Computed values

In16Ni18RbCsSb4 [R3m] by r2SCAN+rVV10 -> volume of the unit cell (hexagonal axes, 120 atoms) 2383 Å³
sulvanite-type Cu3TaSe4 [P-43m] by RPBE+U -> conventional cell volume (Z = 1) 204.3 Å³
HgAg2SiSe3Te [Cm] by N12 -> unit cell volume (Z = 2) 429.9 Å³, volume per atom 26.87 Å³
Sc4AlInSi4 [P4/m] by PBEsol -> volume of the conventional unit cell 175.9 Å³, number of atoms in the cell 10
BaMgAuGa2 [Imm2] by PBEsol -> unit cell volume 230.2 Å³, number of atoms in the cell 10
GaTa [Cmmm] by r2SCAN -> unit cell volume (4 atoms) 65.40 Å³
InBPAs [P3m1] by PBE -> volume of the unit cell 223.0 Å³, number of atoms in the cell 12
TiZrO4 [P2/c] by PBEsol -> unit cell volume (12 atoms) 153.0 Å³, volume per atom 12.75 Å³
R8 Ge by GFN1-xTB (tight binding) -> volume of the unit cell (hexagonal axes, 24 atoms) 538.2 Å³
TiNb3C2Ge2 [P3m1] by HSE03 -> cell volume V (Z = 1) 111.4 Å³, volume per atom 13.93 Å³
inverse perovskite InSc3N by BEEF-vdW -> unit cell volume 89.78 Å³, number of atoms in the cell 5
Mn5Pd15B [P4/mmm] by r2SCAN -> unit cell volume (Z = 1) 309.1 Å³
Al3GaIn2P6 [P3m1] by PBE -> volume of the unit cell 271.6 Å³, number of atoms in the cell 12
Al8GaScN10 [C2/m] by GAM -> unit cell volume (40 atoms) 356.2 Å³, volume per atom 8.906 Å³
GaAuAg2F6 [C2/m] by LDA -> unit-cell volume 251.2 Å³, number of formula units Z 2
FeRbH3 [P6_3/mmc] by r2SCAN -> conventional cell volume (Z = 2) 144.1 Å³
NbTa2O8 [P-1] by r2SCAN -> volume of the unit cell (Z = 2) 268.6 Å³
CrO2Cl2 [P2_1] by PBE -> volume of the conventional unit cell (10 atoms) 298.7 Å³
Ga4Au3Sr2Sb [P-4m2] by r2SCAN -> unit cell volume (Z = 1) 223.2 Å³, volume per atom 22.32 Å³
KH2PO3S [Cm] by PET-MAD-S 1.6 (machine-learned potential) -> cell volume 229.3 Å³, number of atoms in the cell 16, volume per atom 14.33 Å³
CrWTa4 [P4/mmm] by SevenNet-0 (machine-learned potential) -> volume of the conventional unit cell 100.7 Å³, number of formula units Z 1
PbPF7 [P-1] by r2SCAN+rVV10 -> cell volume V 217.4 Å³, number of atoms in the cell 18
LiI [Fm-3m] by PBEsol -> unit cell volume (8 atoms) 205.8 Å³
Sn3La6O2 [I4/mmm] by SevenNet-0 (machine-learned potential) -> volume of the conventional unit cell (22 atoms) 644.2 Å³
NaCs2SbBr6 [Fm-3m] by r2SCAN+rVV10 -> unit-cell volume (40 atoms) 1421 Å³
NiCoRhTi [Pmmm] by r2SCAN+rVV10 -> unit-cell volume (Z = 1) 49.54 Å³, volume per atom 12.38 Å³
Ga31ScO48 [R3] by B3LYP -> cell volume V (hexagonal axes, Z = 3) 2388 Å³, volume per atom 9.950 Å³
Ba2BiNbO6 [R-3] by MACE-MPA-0 (machine-learned potential) -> volume of the conventional unit cell (hexagonal axes) 492.7 Å³, number of atoms in the cell 30
MnNb3Ta2 [R-3m] by r2SCAN+rVV10 -> conventional cell volume (hexagonal axes, 18 atoms) 307.4 Å³
AlIn2Pt2PdZr3 [Amm2] by r2SCAN -> unit cell volume 340.6 Å³, number of atoms in the cell 18
Ga3InP2Sb2 [Cmm2] by N12 -> unit cell volume (16 atoms) 403.9 Å³
Ti3Ge2 [P4/mbm] by PBEsol -> unit cell volume (Z = 2) 156.4 Å³, volume per atom 15.64 Å³